First-principles data

r2SCAN+rVV10 predicts that BaMgMnTe₃ (Cmcm, #63) (T/K = 300) has a median free path (heat carriers) of 10 nm, a median speed (heat carriers) of 1.5 km/s and a median lifetime (heat carriers) of 6.4 ps.
r2SCAN+U gives CuFeIrO6 (C2/c) an electrons per atom (filled shells, Cu 3d) of 9.1, a band centre from the valence band top (filled shells, Cu 3d) of -3.82 eV, an electrons per atom (filled shells, Fe 3d) of 5.6, a band centre from the valence band top (filled shells, Fe 3d) of -6.06 eV, an electrons per atom (filled shells, Ir 5d) of 6.1 and a band centre from the valence band top (filled shells, Ir 5d) of -4.97 eV.
SCAN gives CaIrO3-type MgO₃Si (-2% uniaxial strain parallel to [010]) a calculated smallest direct gap of 6.095 eV. In experiments on unstrained MgO3Si (enstatite, Pbca), the band gap is 8.8 eV (300 K, normal-incidence specular reflectance).
r2SCAN+SOC predicts that NaPd₃Si₂ (Imm2, #44) (remark: The undoped crystal's own electrons and holes change the coefficient by 10 μV/K or more up to 10²¹ per cm³ at 300 K, up to 10²¹ at 600 K and up to 10²¹ at 900 K, and the second set's often at heavier doping and lower temperature too. Those values, of which some even have their sign reversed, hang on the overlap, and on giving electrons and holes the same relaxation time. HSE06 gives these bands no gap) has a undoped Seebeck coefficient with scattering by density of states (300 K) of -13 μV/K, a undoped Seebeck coefficient with scattering by density of states (600 K) of -17 μV/K and a undoped Seebeck coefficient with scattering by density of states (900 K) of -20 μV/K.
r2SCAN+rVV10 predicts that CsGaS₃ (P2₁/c, #14) has a field gradient Vzz (Cs) of -4.61 ×10²¹ V/m², a field gradient's asymmetry (Cs) of 0.77, a quadrupole coupling size (Cs) of 0.383 MHz, a highest NQR line (Cs) of 0.077 MHz, a field gradient Vzz (Ga) of 2.02 ×10²¹ V/m² and a field gradient's asymmetry (Ga) of 0.80.
r2SCAN+rVV10 predicts that a body-centered tetragonal In(101)/β-PbF₂(111) junction, coincidence cell 3 (remark: this method failed a lab check: work of separation) has a work of separation of 0.407 J/m².
vdW-DF-cx gives the (010) face of Al₃Y₃Zn₂ (Cmcm, #63) (10.5 Å thin film) (remark: doubtful: it includes the strain energy of another functional's geometry) a surface energy of 1.30 J/m².
r2SCAN-L predicts that Se₄Ta₃ (P6₃/m, #176) (remark: doubtful: it includes the strain energy of another functional's geometry) has an energy of formation of -0.76 eV per atom.
r2SCAN+U gives TlBe2WF8 (R-3) a magnetisation of 0.21 T.
r2SCAN predicts that CHf₄In₂N (P3̄m1, #164) has a mean interband ε2 from 800 to 2500 nm of 25.
HSE06 gives GeO₆Rb₂Te (R3, #146) a calculated least direct gap of 4.76 eV and a calculated band gap with spin-orbit coupling of 4.58 eV.
r2SCAN+rVV10 gives R-3m Bi2Te2Se(0001) on F-43m InP(111)B a work of separation of 0.403 J/m², a shortest distance across of 3.23 Å and an interface dipole of -0.425 eV.
r2SCAN+rVV10 predicts that Bi₃PaS₈Tl₃ (R3̄m, #166) has an energy above hull of 25 meV/atom, a cohesive energy of 3.84 eV/atom, a density of 6.73 g/cm³ and a formation energy with spin-orbit coupling of -0.671 eV/atom.
r2SCAN+SOC gives hole carriers in Cr₂O₈Pt (C2/m, #12) (remark: The undoped crystal's own electrons and holes change the coefficient by 10 μV/K or more up to 10¹⁹ per cm³ at 900 K, and the second set's often at heavier doping and lower temperature too. Those values, of which some even have their sign reversed, hang on the gap, and on giving electrons and holes the same relaxation time. r2SCAN usually makes a gap too narrow. HSE06 gives these bands a gap of 2.12 eV) a Seebeck coefficient at 600 K (doping 1e+18 per cm³) of 755 μV/K, a Seebeck coefficient at 600 K (doping 1e+19 per cm³) of 561 μV/K, a Seebeck coefficient at 600 K (doping 1e+20 per cm³) of 362 μV/K and a Seebeck coefficient at 600 K (doping 1e+21 per cm³) of 164 μV/K.
r2SCAN+rVV10 predicts that Na₂RbS₄Sb (I4̄2m, #121) has a field gradient Vzz (Rb) of -1.26 ×10²¹ V/m², a field gradient's asymmetry (Rb) of 0.00, a quadrupole coupling size (Rb) of 4.07 MHz, a highest NQR line (Rb) of 2.04 MHz, a field gradient Vzz (Na) of 1.49 ×10²¹ V/m² and a field gradient's asymmetry (Na) of 0.00.
r2SCAN+rVV10 gives a neutral missing P atom in alphaII-O₅PV (P-rich) a unrelaxed formation energy of 16.28 eV and a change of net moment of 1 μB.